Calculated properties

With r2SCAN+rVV10, we obtain for rhombohedral SrAgSBr (R-3m) an energy offset between the first and second valence bands of 0.00 eV.
Calculations on NaAlCr2O8 (C2/m) with DFT (r2SCAN) yield an energy offset between the first and second valence bands of 0.21 eV.
Calculations on hexagonal LaAg₃(CN)₆·3H₂O (P6₃/mcm) with r2SCAN+rVV10 yield an energy offset between the first and second valence bands of 0.00 eV.
With DFT (r2SCAN), we obtain for rhombohedral Rb₃In₃SnO₈ (R-3m) an energy offset between the first and second valence bands of 0.00 eV.